DFT results

compound & symmetry & functional & result \\
\hline
CdIn$_{4}$P$_{4}$S & #160 & DFT-PBEsol & volume of the conventional unit cell (hexagonal axes, 30 atoms) 758.8 Å³; volume per atom 25.29 Å³ \\
GeSc$_{2}$Se$_{2}$Te$_{2}$ & #44 & DFT-PBE & volume of the conventional unit cell (14 atoms) 374.2 Å³; volume per atom 26.73 Å³ \\
Ta$_{4}$W & #166 & HSE03 & volume of the conventional unit cell (hexagonal axes, Z = 3) 263.5 Å³ \\
Hf$_{2}$PdAl$_{3}$ & #166 & DFT-PBEsol & volume of the conventional unit cell (hexagonal axes, Z = 3) 300.2 Å³; volume per atom 16.68 Å³ \\
Hf$_{3}$Ta$_{2}$RuN$_{6}$ & #156 & SevenNet-l3i5 (machine-learned potential) & volume of the conventional unit cell 135.3 Å³; number of formula units Z 1; volume per atom 11.27 Å³ \\
MgIn2Ga & Pmm2 & DFT-r2SCAN & volume of the conventional unit cell 1883 Å³; number of atoms in the cell 80; volume per atom 23.54 Å³ \\
SrTiF$_{4}$ & #141 & r²SCAN+U & volume of the conventional unit cell 329.0 Å³; number of atoms in the cell 24; volume per atom 13.71 Å³ \\
WNi$_{2}$Ru & #123 & DFT-r2SCAN & volume of the conventional unit cell 49.92 Å³; number of formula units Z 1 \\
ZrNbS$_{3}$ & #1 & r²SCAN+rVV10 & volume of the conventional unit cell (Z = 2) 190.3 Å³; volume per atom 19.03 Å³ \\
wurtzite InAs & P63mc & CHGNet 0.3.0 (machine-learned potential) & volume of the conventional unit cell (Z = 2) 118.8 Å³; volume per atom 29.71 Å³ \\
zinc-blende MnN & #216 & PET-OMat-S (machine-learned potential) & volume of the conventional unit cell (Z = 4) 79.71 Å³; volume per atom 9.964 Å³ \\
MgHfWO$_{6}$ & #149 & DFT-r2SCAN & volume of the conventional unit cell 101.4 Å³; number of atoms in the cell 9 \\